Within r2SCAN, RhAs₂ (Pnnm, No. 58) (remark: metallic, and in good metals electrons carry most of the heat) is found to have a bulk over shear modulus of 1.79, a longitudinal sound speed of 5.61 km/s, a transverse sound speed of 3.18 km/s, a mean sound speed of 3.53 km/s, a Debye temperature of 405 K and a minimum lattice thermal conductivity of 0.99 W/(m K).

Within r2SCAN, Hf₅Rh₆Au (Immm, No. 71) (remark: metallic, and in good metals electrons carry most of the heat) is found to have a bulk over shear modulus of 3.60, a longitudinal sound speed of 4.39 km/s, a transverse sound speed of 1.97 km/s, a mean sound speed of 2.23 km/s, a Debye temperature of 259 K and a minimum lattice thermal conductivity of 0.71 W/(m K).

Within r2SCAN, Mg₄Cu₂Ga₃ (C2/m, No. 12) (remark: metallic, and in good metals electrons carry most of the heat) is found to have a bulk over shear modulus of 2.13, a longitudinal sound speed of 4.74 km/s, a transverse sound speed of 2.55 km/s, a mean sound speed of 2.84 km/s, a Debye temperature of 327 K and a minimum lattice thermal conductivity of 0.81 W/(m K).

Y₁₀C₃Bi₄ (I4/mmm, No. 139) was studied in r2SCAN+rVV10 (remark: metallic, and in good metals electrons carry most of the heat), where its bulk over shear modulus equals 1.77, its longitudinal sound speed equals 4.34 km/s, its transverse sound speed equals 2.46 km/s, its mean sound speed equals 2.74 km/s, its Debye temperature equals 280 K and its minimum lattice thermal conductivity equals 0.61 W/(m K).

Zr9Co7In14 (Fm-3m) was studied in r2SCAN (remark: metallic, and in good metals electrons carry most of the heat), where its bulk over shear modulus equals 1.94, its longitudinal sound speed equals 4.73 km/s, its transverse sound speed equals 2.61 km/s, its mean sound speed equals 2.91 km/s, its Debye temperature equals 322 K and its minimum lattice thermal conductivity equals 0.76 W/(m K).

Within r2SCAN+U, MgCoSiO₄ olivine is found to have a bulk over shear modulus of 2.00, a longitudinal sound speed of 7.69 km/s, a transverse sound speed of 4.21 km/s, a mean sound speed of 4.69 km/s, a Debye temperature of 639 K and a minimum lattice thermal conductivity of 1.9 W/(m K).

TlCu₂O₂ (Imma, No. 74) was studied in r2SCAN, where its bulk over shear modulus equals 5.30, its longitudinal sound speed equals 3.10 km/s, its transverse sound speed equals 1.20 km/s, its mean sound speed equals 1.37 km/s, its Debye temperature equals 165 K and its minimum lattice thermal conductivity equals 0.50 W/(m K).

CaMg₆Ga₆ (Immm, No. 71) was studied in r2SCAN (remark: metallic, and in good metals electrons carry most of the heat), where its bulk over shear modulus equals 2.17, its longitudinal sound speed equals 4.65 km/s, its transverse sound speed equals 2.49 km/s, its mean sound speed equals 2.78 km/s, its Debye temperature equals 305 K and its minimum lattice thermal conductivity equals 0.73 W/(m K).

Within r2SCAN, Zr2IrCu (P21/m) (remark: metallic, and in good metals electrons carry most of the heat) is found to have a bulk over shear modulus of 3.24, a longitudinal sound speed of 4.61 km/s, a transverse sound speed of 2.15 km/s, a mean sound speed of 2.43 km/s, a Debye temperature of 275 K and a minimum lattice thermal conductivity of 0.72 W/(m K).

Ag₂In₂SeS₃ (C2, No. 5) was studied in r2SCAN+rVV10, where its bulk over shear modulus equals 4.47, its longitudinal sound speed equals 3.83 km/s, its transverse sound speed equals 1.59 km/s, its mean sound speed equals 1.80 km/s, its Debye temperature equals 183 K and its minimum lattice thermal conductivity equals 0.46 W/(m K).

Sr₂AuSn (P4/mmm, No. 123) was studied in r2SCAN (remark: metallic, and in good metals electrons carry most of the heat), where its bulk over shear modulus equals 1.72, its longitudinal sound speed equals 3.23 km/s, its transverse sound speed equals 1.85 km/s, its mean sound speed equals 2.05 km/s, its Debye temperature equals 196 K and its minimum lattice thermal conductivity equals 0.40 W/(m K).

Within r2SCAN, SrCaAl2Si2N6 (P1) is found to have a bulk over shear modulus of 1.76, a longitudinal sound speed of 9.11 km/s, a transverse sound speed of 5.18 km/s, a mean sound speed of 5.76 km/s, a Debye temperature of 749 K and a minimum lattice thermal conductivity of 2.1 W/(m K).

Ca₄MgPd₅ (P4/mmm, No. 123) was studied in r2SCAN (remark: metallic, and in good metals electrons carry most of the heat), where its bulk over shear modulus equals 2.77, its longitudinal sound speed equals 4.08 km/s, its transverse sound speed equals 2.01 km/s, its mean sound speed equals 2.26 km/s, its Debye temperature equals 247 K and its minimum lattice thermal conductivity equals 0.61 W/(m K).

Within r2SCAN, NiAs-type FeN (remark: metallic, and in good metals electrons carry most of the heat) is found to have a bulk over shear modulus of 0.77, a longitudinal sound speed of 5.84 km/s, a transverse sound speed of 4.03 km/s, a mean sound speed of 4.38 km/s, a Debye temperature of 635 K and a minimum lattice thermal conductivity of 1.8 W/(m K).

In(NO₃)₃ (Cc, No. 9) was studied in r2SCAN, where its bulk over shear modulus equals 1.30, its longitudinal sound speed equals 3.11 km/s, its transverse sound speed equals 1.92 km/s, its mean sound speed equals 2.12 km/s, its Debye temperature equals 255 K and its minimum lattice thermal conductivity equals 0.63 W/(m K).

Within r2SCAN, Sr₂Mg₃Zn (R3̄m, No. 166) (remark: metallic, and in good metals electrons carry most of the heat) is found to have a bulk over shear modulus of 1.66, a longitudinal sound speed of 4.19 km/s, a transverse sound speed of 2.42 km/s, a mean sound speed of 2.69 km/s, a Debye temperature of 261 K and a minimum lattice thermal conductivity of 0.53 W/(m K).

Within r2SCAN+rVV10, Ba₅O₄ (I4/m, No. 87) (remark: metallic, and in good metals electrons carry most of the heat) is found to have a bulk over shear modulus of 1.75, a longitudinal sound speed of 3.98 km/s, a transverse sound speed of 2.27 km/s, a mean sound speed of 2.52 km/s, a Debye temperature of 260 K and a minimum lattice thermal conductivity of 0.57 W/(m K).

Mg₅Pd₁₀Si₁₆ (F4̄3m, No. 216) was studied in r2SCAN (remark: metallic, and in good metals electrons carry most of the heat), where its bulk over shear modulus equals 1.89, its longitudinal sound speed equals 6.24 km/s, its transverse sound speed equals 3.47 km/s, its mean sound speed equals 3.86 km/s, its Debye temperature equals 456 K and its minimum lattice thermal conductivity equals 1.2 W/(m K).

C₆H₁₅ClN₂S (P1̄, No. 2) was studied in r2SCAN+rVV10, where its bulk over shear modulus equals 3.13, its longitudinal sound speed equals 3.82 km/s, its transverse sound speed equals 1.81 km/s, its mean sound speed equals 2.04 km/s, its Debye temperature equals 290 K and its minimum lattice thermal conductivity equals 0.95 W/(m K).

Within r2SCAN+rVV10, SrVP (P4/nmm) (remark: metallic, and in good metals electrons carry most of the heat) is found to have a bulk over shear modulus of 1.76, a longitudinal sound speed of 4.21 km/s, a transverse sound speed of 2.39 km/s, a mean sound speed of 2.66 km/s, a Debye temperature of 276 K and a minimum lattice thermal conductivity of 0.61 W/(m K).

Within r2SCAN+rVV10, Hg₂ZnTe₃ (Cc, No. 9) is found to have a bulk over shear modulus of 2.77, a longitudinal sound speed of 3.06 km/s, a transverse sound speed of 1.51 km/s, a mean sound speed of 1.70 km/s, a Debye temperature of 159 K and a minimum lattice thermal conductivity of 0.33 W/(m K).

Within r2SCAN+rVV10, PdTe₂Se₂ (C2/m, No. 12) (remark: metallic, and in good metals electrons carry most of the heat) is found to have a bulk over shear modulus of 2.79, a longitudinal sound speed of 2.92 km/s, a transverse sound speed of 1.44 km/s, a mean sound speed of 1.61 km/s, a Debye temperature of 160 K and a minimum lattice thermal conductivity of 0.36 W/(m K).

CsAlH4 (Pnma) was studied in r2SCAN, where its bulk over shear modulus equals 2.13, its longitudinal sound speed equals 2.63 km/s, its transverse sound speed equals 1.41 km/s, its mean sound speed equals 1.58 km/s, its Debye temperature equals 174 K and its minimum lattice thermal conductivity equals 0.42 W/(m K).

Within r2SCAN, LaAg₄In₈ (I4/mmm, No. 139) (remark: metallic, and in good metals electrons carry most of the heat) is found to have a bulk over shear modulus of 3.52, a longitudinal sound speed of 3.26 km/s, a transverse sound speed of 1.48 km/s, a mean sound speed of 1.67 km/s, a Debye temperature of 175 K and a minimum lattice thermal conductivity of 0.43 W/(m K).

Within r2SCAN, Cu₁₀ZnFe₄Sn₅S₂₀ (I4̄2m, No. 121) is found to have a bulk over shear modulus of 2.56, a longitudinal sound speed of 5.06 km/s, a transverse sound speed of 2.57 km/s, a mean sound speed of 2.88 km/s, a Debye temperature of 317 K and a minimum lattice thermal conductivity of 0.78 W/(m K).

Within r2SCAN+rVV10, SiAs₄Te₇ (P3̄m1, No. 164) is found to have a bulk over shear modulus of 1.42, a longitudinal sound speed of 3.45 km/s, a transverse sound speed of 2.08 km/s, a mean sound speed of 2.30 km/s, a Debye temperature of 227 K and a minimum lattice thermal conductivity of 0.47 W/(m K).

Within r2SCAN+rVV10, La₃Te₄Br (Pnma, No. 62) is found to have a bulk over shear modulus of 1.92, a longitudinal sound speed of 3.85 km/s, a transverse sound speed of 2.14 km/s, a mean sound speed of 2.38 km/s, a Debye temperature of 222 K and a minimum lattice thermal conductivity of 0.45 W/(m K).

BaNd₂CoS₅ (I4/mcm, No. 140) was studied in r2SCAN, where its bulk over shear modulus equals 1.81, its longitudinal sound speed equals 4.78 km/s, its transverse sound speed equals 2.70 km/s, its mean sound speed equals 3.00 km/s, its Debye temperature equals 313 K and its minimum lattice thermal conductivity equals 0.69 W/(m K).

AgZn₂AlSe₄ (I4̄2m, No. 121) was studied in r2SCAN, where its bulk over shear modulus equals 2.62, its longitudinal sound speed equals 4.31 km/s, its transverse sound speed equals 2.17 km/s, its mean sound speed equals 2.43 km/s, its Debye temperature equals 252 K and its minimum lattice thermal conductivity equals 0.58 W/(m K).

Within r2SCAN, La2Rh2Zn15 (R-3m) (remark: metallic, and in good metals electrons carry most of the heat) is found to have a bulk over shear modulus of 2.09, a longitudinal sound speed of 4.39 km/s, a transverse sound speed of 2.38 km/s, a mean sound speed of 2.65 km/s, a Debye temperature of 312 K and a minimum lattice thermal conductivity of 0.80 W/(m K).

Na₂GeTeO₆ (P3̄1c, No. 163) was studied in r2SCAN, where its bulk over shear modulus equals 1.92, its longitudinal sound speed equals 5.80 km/s, its transverse sound speed equals 3.22 km/s, its mean sound speed equals 3.59 km/s, its Debye temperature equals 467 K and its minimum lattice thermal conductivity equals 1.3 W/(m K).

ZrCuGa (Imm2, No. 44) was studied in r2SCAN (remark: metallic, and in good metals electrons carry most of the heat), where its bulk over shear modulus equals 1.69, its longitudinal sound speed equals 5.58 km/s, its transverse sound speed equals 3.21 km/s, its mean sound speed equals 3.56 km/s, its Debye temperature equals 418 K and its minimum lattice thermal conductivity equals 1.0 W/(m K).